DFT results

At the r2SCAN+rVV10 level, Co2(AsO4)F in I41/amd shows a theoretical density of 4.74 g/cm³, an E_compound − E_competing phases of 26 meV atom⁻¹ and an E_coh per atom of 4.68 eV/atom. At the DFT-r2SCAN level, Ba2CaMoO6 in Fm-3m shows a theoretical density of 5.70 g/cm³, an E_compound − E_competing phases of -46 meV atom⁻¹ and an E_coh per atom of 5.83 eV/atom. According to r2SCAN+U, NiPdF4 in Cmmm has a theoretical density of 5.30 g/cm³ and an E_compound − E_competing phases of 20 meV atom⁻¹. According to DFT-r2SCAN, Li3Mn7Cu3P7 in Cm has a theoretical density of 4.14 g/cm³, an E_coh per atom of 3.68 eV/atom and a total density of states (TDOS) at E_F of 0.226 per eV per atom. At the r2SCAN+rVV10 level, GaSn3F9 in R-3 shows a theoretical density of 4.74 g/cm³ and an E_coh per atom of 4.23 eV/atom. According to r2SCAN+rVV10, TiTaS in P4/nmm has a theoretical density of 8.66 g/cm³, an E_coh per atom of 6.49 eV/atom and a total density of states (TDOS) at E_F of 0.43 per eV per atom. According to DFT-r2SCAN, BaGe5 in P6/mmm has a theoretical density of 6.06 g/cm³, an E_coh per atom of 3.68 eV/atom and a total density of states (TDOS) at E_F of 0.322 per eV per atom. Experiment gives B2O3 (amorphous) a density of 1.84 g/cm³ (293 K). Experiment gives B2O3 (phase not stated) a cohesive energy of 6.18 eV per atom. At the DFT-r2SCAN level, B2O3 (diboron trioxide) in P212121 shows a theoretical density of 2.09 g/cm³, an E_compound − E_competing phases of 71 meV atom⁻¹ and an E_coh per atom of 6.65 eV/atom.